DFT results

When NiP₂O₇ (P2₁) is calculated with HSE06, the computed direct band gap is 2.06 eV and the computed electronic band gap Eg with SOC included is 2.02 eV. When KNaSr2Cl6 (R3) (+0.75% uniaxial strain along [11-20]) is calculated with r2SCAN, the volume per atom is 31.1 A^3/atom. When W₂CrFe (Fm3̄m) is calculated with r2SCAN, the lowest zone-centre optic mode frequency (negative when imaginary) is 162.9 cm^-1. We ran r2SCAN+U on CrSb₃(PO₄)₆ (R3) (at 300 K) and found that its frequency at 50% cumulative lattice thermal conductivity for 100 nm grains is 65 cm^-1 and its frequency at 90% cumulative lattice thermal conductivity for 100 nm grains is 265 cm^-1. When WRu₅Si₄ (P4/mmm) is calculated with r2SCAN, the 5d-projected electron count per W site in the occupied bands is 4.7, the normalized first moment of the occupied W 5d projected density of states about EF is -2.77 eV, the 4d-projected electron count per Ru site in the occupied bands is 7.5, the normalized first moment of the occupied Ru 4d projected density of states about EF is -3.28 eV, the 3p-projected electron count per Si site in the occupied bands is 2.5 and the normalized first moment of the occupied Si 3p projected density of states about EF is -5.33 eV. When the ε-Cu₁₅Si₄(110)/cubic YZn(110) interface is calculated with r2SCAN+rVV10, the work of separation is 3.10 J/m2, the shortest nearest-neighbor distance across the interface is 2.39 angstrom and the Φ(Cu₁₅Si₄) − Φ(YZn) is 0.97 eV. We ran PBEsol+SOC on Pd₂CuZn (C2/m) and found that its electronic density of states near the Fermi level (within about 0.2 eV) is 0.438 states/eV per atom. We ran r2SCAN on Rb2USi4O12 (P-1) (at 300 K) and found that its single-grain lattice thermal conductivity κl (a axis, 100 nm grain) is 0.95 W/(m K), its κL along b in a single 100 nm grain is 0.57 W/(m K) and its grain-interior phonon thermal conductivity parallel to c at 100 nm grain size is 0.77 W/(m K). When PbZnTe₂ (P4̄m2) (on the lattice of HgZnTe2) is calculated with HSE06 (remark: without LO-TO splitting), the ω_max(Γ) is 220 cm^-1. When K₂ZnCdSTe₂ (Cm) is calculated with r2SCAN+D4, the mean clamped-ion dielectric constant is 5.227 and the static refractive index n(0) averaged over directions is 2.286. We ran r2SCAN on LiN2HO6 (C2/c) and found that its electron effective mass at 8° from the normal to the bc plane is 4.7 m_e, its electron effective mass along b is 6.6 m_e and its electron mass 8° off the c-axis is 10 m_e. When Cs₃KCo₂Cl₈ (P3̄m1) is calculated with HSE06, the computed direct band gap is 4.65 eV. We ran PBEsol on ScPdLiAl (I4̄m2) and found that its lowest zone-centre optic mode frequency (negative when imaginary) is 160.6 cm^-1. We ran LDA on Co₂PdAl₃ (P3̄m1) (remark: doubtful) and found that its volume per atom is 11.9 A^3/atom. When rhombohedral polonium is calculated with r2SCAN+rVV10, the CIE 1976 lightness is 99, the CIELAB a* (+ red, − green) is 0.00, the b* value is 0.00 and the C* (CIELAB color) is 0.00. We ran r2SCAN on CuZnAlSe₃ (C222₁) and found that its crystal density is 4.95 g/cm^3, its E_compound − E_competing phases is 2 meV per atom and its cohesive energy Ec is 3.54 eV per atom. When Ba₆As₃N (R3̄) is calculated with r2SCAN+rVV10, the Ba–N nearest-neighbor distance is 2.77 angstrom and the Ba–As nearest-neighbor distance is 3.22 angstrom. When Li₂CrOF₅ (Cm) (on the lattice of Li2MoOF5) is calculated with r2SCAN, the lowest zone-centre optic mode frequency (negative when imaginary) is 148.5 cm^-1. We ran r2SCAN on Hf₃Pd₄ (R3̄) and found that its imaginary part of the interband dielectric function at 0.5 eV is 88, its imaginary part of the interband dielectric function at 0.75 eV is 58, its imaginary part of the interband dielectric function at 1 eV is 38, its imaginary part of the interband dielectric function at 1.25 eV is 27, its imaginary part of the interband dielectric function at 1.5 eV is 21 and its imaginary part of the interband dielectric function at 2 eV is 13. When C6H9BrN4O (P-1) is calculated with r2SCAN+rVV10 shifted to the HSE06 gap, the energy at which direct absorption first reaches 1 per micrometre is 4.39 eV, the computed blueshift of the absorption onset from the bandgap is 0.03 eV, the energy at which direct absorption first reaches 10 per micrometre is 5.23 eV, the linear absorption coefficient (direct transitions, 589 nm) is 0.00 per μm and the ideal solar cell efficiency η (thickness L = 0.5 μm, direct absorption) is 0.0 %. When LaAl₃Ge₂ (P6₃/mmc) is calculated with r2SCAN (remark: metallic, and in good metals electrons carry most of the heat), the K/μ is 2.23, the speed of longitudinal sound waves is 4.83 km s⁻¹, the sound velocity vT (shear mode) is 2.56 km s⁻¹, the mean sound velocity vm is 2.86 km s⁻¹, the θD is 314 K and the amorphous limit of the lattice thermal conductivity is 0.75 W/(m K). When lithium metasilicate (Cmc2₁) (on the r2SCAN structure) is calculated with HSE06, the computed direct band gap is 7.50 eV. We ran r2SCAN+U+rVV10 on TiNb₃O₆ (R3̄) and found that its crystal density is 5.40 g/cm^3 and its E_compound − E_competing phases is -38 meV per atom. When Fr3Ag2Br7 (I4/mmm) is calculated with r2SCAN+rVV10, the DOS at the Fermi level (SOC included) is 0.20 per eV per atom.